Simulation summary

formula; space group; system; method; result
Sr₂CaSn₂; P4/mbm; -; r2SCAN; "energy above the convex hull 84 meV per atom; cohesive energy 3.16 eV atom⁻¹; total density of states (TDOS) at E_F 0.57 per eV per atom; unrenormalized Sommerfeld coefficient γ_0 6.75 mJ/(mol K²); ρ 4.25 g/cm³; energy of formation including the spin-orbit interaction -0.722 eV atom⁻¹"
Ca2Zn2Sn; Immm; -; r2SCAN; "energy above the convex hull 90 meV per atom; cohesive energy 2.51 eV atom⁻¹; total density of states (TDOS) at E_F 0.36 per eV per atom; unrenormalized Sommerfeld coefficient γ_0 4.30 mJ/(mol K²); ρ 4.55 g/cm³; energy of formation including the spin-orbit interaction -0.440 eV atom⁻¹"
BaSrCa₂Pt; P4/mmm; -; r2SCAN; "energy above the convex hull 60 meV per atom; cohesive energy 3.19 eV atom⁻¹; total density of states (TDOS) at E_F 0.66 per eV per atom; unrenormalized Sommerfeld coefficient γ_0 7.75 mJ/(mol K²); ρ 4.10 g/cm³; energy of formation including the spin-orbit interaction -0.431 eV atom⁻¹"
SrRhGa₃; I4mm; -; r2SCAN; "energy above the convex hull 63 meV per atom; cohesive energy 3.74 eV atom⁻¹; total density of states (TDOS) at E_F 0.53 per eV per atom; unrenormalized Sommerfeld coefficient γ_0 6.25 mJ/(mol K²); ρ 6.58 g/cm³"
SmCoSb₂ (101) surface; P4/nmm; 7.8 Å film; PBEsol+DMFT; Sommerfeld coefficient 10.220 mJ/(mol K²)
Y₅PtSb₂; Pnma; -; r²SCAN+rVV10; "energy above the convex hull 0.0 meV per atom; cohesive energy 5.31 eV atom⁻¹; total density of states (TDOS) at E_F 0.46 per eV per atom; unrenormalized Sommerfeld coefficient γ_0 8.64 mJ/(mol K²); ρ 6.77 g/cm³; energy of formation including the spin-orbit interaction -1.126 eV atom⁻¹"
CaLaRu4Ge4; P4/mmm; -; PBEsol+DMFT; Sommerfeld coefficient 13.68 mJ/(mol K²)
Ca₃PCl₃ perovskite; -; -; r²SCAN+rVV10; "lattice vibrational entropy at 50 K 23.1 J/(mol K); lattice vibrational entropy at 100 K 75.6 J/(mol K); lattice vibrational entropy at 200 K 166.6 J/(mol K); lattice vibrational entropy at 298 K 229.6 J/(mol K); lattice vibrational entropy at 600 K 347.9 J/(mol K); lattice vibrational entropy at 1000 K 436.1 J/(mol K)"
ZnFe₂F₆; P4₂/mnm; -; r²SCAN+U; "constant-volume heat capacity at 50 K 34.2 J/(mol K); constant-volume heat capacity at 100 K 96.3 J/(mol K); constant-volume heat capacity at 200 K 166.5 J/(mol K); constant-volume heat capacity at 298 K 194.4 J/(mol K); constant-volume heat capacity at 600 K 216.0 J/(mol K); constant-volume heat capacity at 1000 K 221.4 J/(mol K)"
Sc3ZnO; C2/m; -; r2SCAN; "energy above the convex hull 104 meV per atom; cohesive energy 4.69 eV atom⁻¹; total density of states (TDOS) at E_F 0.47 per eV per atom; unrenormalized Sommerfeld coefficient γ_0 5.50 mJ/(mol K²); ρ 4.04 g/cm³"
CuSeF; C2/m; -; r²SCAN+rVV10; "energy above the convex hull 84 meV per atom; cohesive energy 3.49 eV atom⁻¹; total density of states (TDOS) at E_F 0.35 per eV per atom; unrenormalized Sommerfeld coefficient γ_0 2.49 mJ/(mol K²); ρ 5.66 g/cm³"
NiFe₂Se₄; C2/m; -0.75% biaxial strain in the (001) plane; PBEsol+DMFT; Sommerfeld coefficient 114.03 mJ/(mol K²)
SrCu₅P₃; Cmcm; -; r2SCAN; "energy above the convex hull 0.0 meV per atom; cohesive energy 3.91 eV atom⁻¹; total density of states (TDOS) at E_F 0.35 per eV per atom; unrenormalized Sommerfeld coefficient γ_0 7.29 mJ/(mol K²); ρ 6.10 g/cm³"
Na₆Fe₃P₄O₁₆; P1̄; -; a learned potential, harmonic, on a structure that the potential relaxed and DFT didn't; "edge ratio ν_high/ν_low of the lowest-lying vibrational band gap predicted by an ML potential (1 for a gapless spectrum) 1.14; ZPE (MLIP) 79.3 meV per atom; harmonic lattice entropy at 298 K from ML force field phonons 563 J/(mol K)"
ScNi2In; Fm-3m; -; r2SCAN; "energy above the convex hull 7 meV per atom; cohesive energy 4.39 eV atom⁻¹; total density of states (TDOS) at E_F 0.58 per eV per atom; unrenormalized Sommerfeld coefficient γ_0 5.52 mJ/(mol K²); ρ 7.65 g/cm³"
CaAlSn5; R-3m; -; PET-MAD, harmonic, on a structure that the potential relaxed and DFT didn't; "edge ratio ν_high/ν_low of the lowest-lying vibrational band gap predicted by an ML potential (1 for a gapless spectrum) 1.08; ZPE (MLIP) 25.1 meV per atom; harmonic lattice entropy at 298 K from ML force field phonons 284.2 J/(mol K)"
Fe2PaHfO8; I-4m2; -; r²SCAN+U; "energy above the convex hull 159 meV per atom; total density of states (TDOS) at E_F 0.28 per eV per atom; unrenormalized Sommerfeld coefficient γ_0 8.0 mJ/(mol K²); ρ 7.09 g/cm³; energy of formation including the spin-orbit interaction -2.688 eV atom⁻¹"
Hf5Al11; P4mm; -; r2SCAN; "energy above the convex hull 73 meV per atom; cohesive energy 4.88 eV atom⁻¹; total density of states (TDOS) at E_F 0.32 per eV per atom; unrenormalized Sommerfeld coefficient γ_0 12.0 mJ/(mol K²); ρ 7.13 g/cm³; energy of formation including the spin-orbit interaction -0.420 eV atom⁻¹"
Nb₃Mn₃C; I4₁md; -; r2SCAN; "cohesive energy 5.50 eV atom⁻¹; total density of states (TDOS) at E_F 0.46 per eV per atom; unrenormalized Sommerfeld coefficient γ_0 7.56 mJ/(mol K²); ρ 7.54 g/cm³"
ScRhCu₂; I4/mmm; -; r2SCAN; "energy above the convex hull 69 meV per atom; cohesive energy 4.78 eV atom⁻¹; total density of states (TDOS) at E_F 0.27 per eV per atom; unrenormalized Sommerfeld coefficient γ_0 2.52 mJ/(mol K²); ρ 8.20 g/cm³"
Ag₃TeS₃; P2₁/m; -; r2SCAN; "energy above the convex hull 87 meV per atom; cohesive energy 2.83 eV atom⁻¹; total density of states (TDOS) at E_F 0.27 per eV per atom; unrenormalized Sommerfeld coefficient γ_0 4.41 mJ/(mol K²); ρ 5.57 g/cm³; energy of formation including the spin-orbit interaction -0.010 eV atom⁻¹"
V₆Ge₂P; P6̄2m; -; PBEsol+DMFT; Sommerfeld coefficient 34.362 mJ/(mol K²)
LaYAu2; P4/mmm; -; r2SCAN; "energy above the convex hull 75 meV per atom; cohesive energy 4.58 eV atom⁻¹; total density of states (TDOS) at E_F 0.59 per eV per atom; unrenormalized Sommerfeld coefficient γ_0 5.52 mJ/(mol K²); ρ 10.35 g/cm³; energy of formation including the spin-orbit interaction -0.875 eV atom⁻¹"
WO(P2O7); C2/m; -; r²SCAN+rVV10; "constant-volume heat capacity at 50 K 26 J/(mol K); constant-volume heat capacity at 100 K 70 J/(mol K); constant-volume heat capacity at 200 K 134 J/(mol K); constant-volume heat capacity at 298 K 174 J/(mol K); constant-volume heat capacity at 600 K 233 J/(mol K); constant-volume heat capacity at 1000 K 257 J/(mol K)"